Simulation summary

1. Ti3Ta2N6 [I-4m2]: DFT-r2SCAN formation energy per atom -1.6 eV per atom
2. MgNi2Sb [Fm-3m, no. 225]: DFT-r2SCAN formation energy per atom -0.2 eV per atom
3. LaAuTe [P-62m, no. 189]: DFT-PBE formation energy per atom -1.0 eV per atom
4. Sr3Be2O5 [P21/c, no. 14]: DFT-HSE06 formation energy per atom -2.8 eV per atom
5. ordered Cs0.75Li0.25F [Pm-3m, no. 221]: DFT-PBE formation energy per atom -2.5 eV per atom
6. CsNbI3 [P63/mmc, no. 194]: DFT-HSE06 formation energy per atom -1.0 eV per atom
7. K2SrSn4 [C2/c, no. 15], NM calculation: DFT-PBE formation energy per atom -0.3 eV per atom
8. CrC2 [P6222, no. 180]: DFT (LDA) (remark: doubtful: it includes the strain energy of another functional's geometry) formation energy per atom 1.1 eV per atom
9. ordered Zr0.5Ti0.5NI [Pmm2, no. 25]: r2SCAN+D4 formation energy per atom -1.5 eV per atom
10. ScZrF7 [P42nm, no. 102]: DFT-PBEsol formation energy per atom -3.8 eV per atom
11. Li5Ge2 [R-3m]: DFT-r2SCAN formation energy per atom -0.4 eV per atom
12. NiSbAs [Pmn21, no. 31]: DFT-r2SCAN formation energy per atom -0.2 eV per atom
13. CsRh2TlPb5 [Cmmm, no. 65]: DFT-PBE formation energy per atom -0.1 eV per atom
14. ZnBeS2 [I-42d, no. 122]: DFT-r2SCAN formation energy per atom -1.1 eV per atom
15. K5Mo4Re7O31 [Amm2, no. 38]: DFT-r2SCAN formation energy per atom -2.0 eV per atom
16. MnNiBe2P [P4/nmm]: r2SCAN+rVV10 formation energy per atom -0.3 eV per atom
17. Hf3Ta2CP3 [P63/mcm, no. 193]: DFT-r2SCAN formation energy per atom -1.0 eV per atom
18. Si2B2O7 [C2, no. 5], NM calculation: DFT-r2SCAN formation energy per atom -2.8 eV per atom
19. LiGaSe2 [Pna21, no. 33]: r2SCAN+rVV10 formation energy per atom -1.0 eV per atom
20. HfTi2B6 [R-3m, no. 166]: PET-OMAD-S (machine-learned potential) formation energy per atom -1.1 eV per atom
21. RbYS2 [R-3m]: DFT (LDA) formation energy per atom -2.0 eV per atom
22. BaRuSi [P4/nmm, no. 129]: r2SCAN+rVV10 formation energy per atom -0.6 eV per atom
23. KAgSb [P4/nmm]: DFT-r2SCAN formation energy per atom -0.3 eV per atom
24. chalcopyrite MgSiP2 [I-42d]: DFT-PBE formation energy per atom -0.4 eV per atom
25. C3S2BrCl3 [P21/m, no. 11]: r2SCAN+D4 formation energy per atom 0.0 eV per atom
26. MgSnO3 [R3c, no. 161]: vdW-DF-cx formation energy per atom -2.2 eV per atom
27. Ca3Be3W2O12 [Ia-3d]: DFT-r2SCAN formation energy per atom -2.9 eV per atom
28. La3TaAs5 [P63/m, no. 176], NM calculation: DFT-r2SCAN formation energy per atom -1.3 eV per atom
29. TaNbTe [P4/nmm]: r2SCAN+rVV10 formation energy per atom -0.3 eV per atom
30. Li2TiTeO6 [R3]: r2SCANh formation energy per atom -2.2 eV per atom
31. Mg2VN3 [Cc, no. 9]: DFT-r2SCAN formation energy per atom -1.1 eV per atom
32. Ba2CuNiN2 [P21/m, no. 11]: DFT-r2SCAN formation energy per atom -0.5 eV per atom